Task: estimate the DFT-r2SCAN result for Ca2ZnSi3 [No. 69].
Answer: cell volume 991.7 Å³ and number of formula units Z 8

Task: estimate the r2SCAN+rVV10 result for Ba2PdH4 [No. 11].
Answer: cell volume 242.6 Å³ and number of formula units Z 2

Task: estimate the r2SCAN+rVV10 result for LaScO3 [No. 11].
Answer: cell volume (Z = 2) 156.9 Å³ and volume per atom 15.69 Å³

Task: estimate the DFT (LDA) result for Sr2HfSnO6 [No. 12].
Answer: cell volume (20 atoms) 261.0 Å³

Task: estimate the PET-OMAD-S (machine-learned potential) result for Si-III.
Answer: cell volume 287.4 Å³ and number of atoms in the cell 16

Task: estimate the DFT-r2SCAN result for HfRu2Si [No. 225].
Answer: cell volume (16 atoms) 231.7 Å³

Q: What does r2SCAN+U give for Cs2KUF8 [No. 119]?
A: The cell volume is 494.2 Å³ and the number of atoms in the cell is 24.

Task: estimate the DFT-r2SCAN result for ordered NaAgCl1.5Br0.5 [No. 123].
Answer: cell volume (8 atoms) 179.9 Å³

Task: estimate the DFT-r2SCAN result for KOsCl6 [No. 12].
Answer: cell volume 943.4 Å³ and number of atoms in the cell 32

Task: estimate the DFT-r2SCAN result for EuTiSiO5 [No. 15].
Answer: cell volume 385.3 Å³ and number of atoms in the cell 32

Q: What does rigid-ion Morse (force field) give for NiAs-type BaO [P63/mmc]?
A: The cell volume (4 atoms) is 83.57 Å³.

Task: estimate the DFT-r2SCAN result for V3CAs [No. 63].
Answer: cell volume 239.6 Å³ and number of formula units Z 4

Q: What does PBE+U give for Tl2MnF6 [No. 136]?
A: The cell volume is 313.9 Å³ and the number of atoms in the cell is 18.

Task: estimate the DFT-r2SCAN result for SiC [No. 187].
Answer: cell volume 17.96 Å³ and number of formula units Z 1

Q: What does HSEsol give for VRuCuZn [No. 216] (remark: doubtful)?
A: The cell volume (Z = 4) is 206.4 Å³.

Q: What does CHGNet 0.3.0 (machine-learned potential) give for ScGa [Pm-3m]?
A: The cell volume is 37.55 Å³, the number of formula units Z is 1 and the volume per atom is 18.77 Å³.